Simulation summary

Formula	Symmetry	System	Functional	Remark	Result
orthorhombic RhZn6	No. 65	-	r²SCAN	-	unscreened Drude plasma frequency ħω_p 5.63 eV; minimum principal-axis bare plasma energy ħω_p,min 4.98 eV; lowest plasmon energy 13.66 eV; −ε_1/ε_2 at 633 nm 0.07; solar absorptance of an opaque sample 38 %; daylight transmittance of a 10 nm film 29 %
monoclinic CrPaS4	No. 15	-	r²SCAN	-	ΔH_f -1.42 eV atom⁻¹
tetragonal Co4P2Sc	No. 136	-	r²SCAN	-	electric field gradient V_zz at Sc -2.11 ×10²¹ V/m²; Sc quadrupolar asymmetry parameter η_Q 0.70; absolute value of eQV_zz/h at the scandium nucleus 11.2 MHz; maximum scandium nuclear quadrupole resonance (NQR) frequency 2.28 MHz; electric field gradient V_zz at Co 1.75 ×10²¹ V/m²; Co quadrupolar asymmetry parameter η_Q 0.72
orthorhombic K2MgP2Zn	No. 72	-	r²SCAN	-	hull distance 29 meV/atom; cohesive energy E_c 2.62 eV atom⁻¹; ρ 2.70 g cm⁻³
tetragonal B2CIr2La	No. 139	-	r²SCAN	-	elastic constant C11 318 GPa; elastic constant C12 204 GPa; elastic constant C13 165 GPa; elastic constant C33 342 GPa; elastic constant C44 60.7 GPa; elastic constant C66 156 GPa
orthorhombic Ni2Ta3Zr	No. 42	-	r²SCAN	-	modulus of rigidity (G) 57.3 GPa; elastic modulus 157 GPa; negative ratio of transverse to axial strain 0.37; ρ 13 g cm⁻³; bulk modulus under hydrostatic loading 200 GPa; universal anisotropy factor A_U 0.98
rhombohedral Ga2SnTe	No. 160	-	r²SCAN+rVV10	-	ρ 5.39 g cm⁻³; signed distance to the hull of all other phases (positive above) 91 meV/atom; cohesive energy E_c 3.13 eV atom⁻¹; density of states at the Fermi energy 0.16 per eV per atom
hexagonal Al3Cu4Ga3Sc2	No. 191	(2,2) superlattice	r²SCAN	-	average volume per atom 15.5 Å³ per atom
monoclinic GeSe8Si2Sn	No. 5	-	DFT-LDA	doubtful: it includes the strain energy of another functional's geometry	ΔH_f -0.29 eV atom⁻¹
CsLaCdTe3	Cmcm	-	r²SCAN + spin-orbit coupling	-	Seebeck coefficient S (undoped, DOS scattering, 900 K) -190 μV K⁻¹
triclinic FeH2Li3O10P2V	No. 1	-	r²SCAN+U	-	electric field gradient V_zz at Fe 19.1 ×10²¹ V/m²; Fe quadrupolar asymmetry parameter η_Q 0.19; electric field gradient V_zz at V -7.74 ×10²¹ V/m²; V quadrupolar asymmetry parameter η_Q 0.66; absolute value of eQV_zz/h at the vanadium nucleus 9.73 MHz; maximum vanadium nuclear quadrupole resonance (NQR) frequency 1.99 MHz
orthorhombic antiperovskite OSiSr3	-	-	r²SCAN + spin-orbit coupling	The undoped crystal's own electrons and holes change the coefficient by 10 μV/K or more up to 10¹⁸ per cm³ at 600 K and up to 10¹⁹ at 900 K, and the second set's often at heavier doping and lower temperature too. Those values hang on the gap, and on giving electrons and holes the same relaxation time. r2SCAN usually makes a gap too narrow. HSE06 gives these bands a gap of 0.71 eV	S_a (undoped, 300 K) 133 μV K⁻¹; S_a (undoped, 600 K) 54 μV K⁻¹; S_a (undoped, 900 K) 16 μV K⁻¹; intrinsic b-axis thermopower at 300 K -331 μV K⁻¹; intrinsic b-axis thermopower at 600 K -79 μV K⁻¹; intrinsic b-axis thermopower at 900 K -43 μV K⁻¹
tetragonal lutetium oxybromide	No. 129	-	r²SCAN+rVV10	-	mass-specific isochoric heat capacity at 298 K 0.238 J/(g K)
Sr3Si2	P4/mbm	-	r²SCAN	-	hull distance 83 meV/atom; cohesive energy E_c 3.36 eV atom⁻¹; ρ 3.33 g cm⁻³
TiMoN2	P312	-	r²SCAN	-	ΔH_f -1.12 eV atom⁻¹
monoclinic Cl6Cu2MnNa	No. 15	-	r²SCAN+U	-	average volume per atom 22.2 Å³ per atom
monoclinic AgBi2GeTe4	No. 10	-	r²SCAN+rVV10	-	unscreened Drude plasma frequency ħω_p 5.46 eV; minimum principal-axis bare plasma energy ħω_p,min 5.17 eV; lowest plasmon energy 6.00 eV; −ε_1/ε_2 at 633 nm 0.30; solar absorptance of an opaque sample 30 %; daylight transmittance of a 10 nm film 9 %
SrInF5	C2/c	-	r²SCAN	-	average vibrational frequency of the strontium atoms 138 cm-1; average vibrational frequency of the indium atoms 179 cm-1; average vibrational frequency of the fluorine atoms 290 cm-1
Na(C2H5O2N)(NO3)	Cc	electrons	HSE06 + spin-orbit coupling	-	thermoelectric power at 900 K and a carrier density of 1e+18 cm⁻³ -769 μV K⁻¹; thermoelectric power at 900 K and a carrier density of 1e+19 cm⁻³ -570 μV K⁻¹; thermoelectric power at 900 K and a carrier density of 1e+20 cm⁻³ -372 μV K⁻¹; thermoelectric power at 900 K and a carrier density of 1e+21 cm⁻³ -170 μV K⁻¹
monoclinic CaCuGaMg	No. 12	-	r²SCAN	-	elastic constant C46 4.0 GPa
cubic RuTeTi	No. 216	-	HSE	-	average volume per atom 18.5 Å³ per atom
Ga3BN2P2	P3m1	-	HSE	-	average volume per atom 13.6 Å³ per atom
MgBe2Te3	Cc	interstitial Be, in the growth that favours it most	r²SCAN+rVV10 with HSE06 band edges	further charges may be stable	formation energy in the +1 charge state with the Fermi level at the valence band maximum 2.03 eV; formation energy in the 0 charge state with the Fermi level at the valence band maximum 3.73 eV; formation energy in the -1 charge state with the Fermi level at the valence band maximum 6.13 eV; formation energy in the -2 charge state with the Fermi level at the valence band maximum 8.08 eV
monoclinic Ba6Bi3P	No. 14	-	r²SCAN+rVV10	-	Pugh's ratio B/G 2.59; P-wave velocity V_P 2.66 km s⁻¹; shear-wave speed c_s 1.34 km s⁻¹; mean sound speed 1.51 km s⁻¹; θ_D 125 K; minimum lattice thermal conductivity κ_min 0.23 W/(m·K)
tetragonal NbNi3Pt4	No. 139	-	r²SCAN	-	bulk modulus B_0 235 GPa
monoclinic C2H8N4O3	No. 14	-	HSE	-	calculated smallest direct gap 6.99 eV; calculated E_gap with SO coupling 6.93 eV
rhombohedral Br6CuMo	No. 148	-	r²SCAN+U+rVV10	-	minimum Cu–Br interatomic distance 2.55 Å; minimum Mo–Br interatomic distance 2.58 Å
tetragonal Al4LaY5	No. 123	-	r²SCAN	-	plasma energy 2.73 eV; RMS Fermi velocity 3.76 ×10⁵ m/s; product of electrical resistivity ρ and carrier mean free path λ 27.0 ×10⁻¹⁶ Ω m²; minimum plasma frequency 1.97 eV; highest plasma frequency ω_p in any direction 3.04 eV; resistivity × MFP along the best axis 22.0 ×10⁻¹⁶ Ω m²
MnTe5F	P-1	-	SCAN+rVV10	-	density of states N(E) averaged over approximately E_F ± 0.2 eV 0.265 states/eV per atom; spin polarization near the Fermi level 55.17 %; maximum atom-resolved spin moment 4.268 μB
rhombohedral Nb3O24P6Rh	No. 146	-	r²SCAN	-	elastic constant C15 1.1 GPa
orthorhombic Y4C5 (110) on tetragonal In (110)	-	-	r²SCAN+rVV10	-	W_sep 1.38 J/m²; shortest interatomic distance across the interface 2.37 Å; contact potential V_c -0.434 eV
tetragonal Ag2AsBaBi	No. 129	-	r²SCAN+rVV10	-	average interband ε₂ between 800 and 2500 nm 13